We ran DFT (r2SCAN) on cubic Cu4AuSb (F-43m, cubic) and found that its field gradient Vzz (Cu) is -5.56 ×10²¹ V/m², its field gradient's asymmetry (Cu) is 0.00, its quadrupole coupling size (Cu) is 29.6 MHz, its highest NQR line (Cu) is 14.8 MHz, its field gradient Vzz (Au) is 0.00 ×10²¹ V/m² and its field gradient Vzz (Sb) is 0.00 ×10²¹ V/m².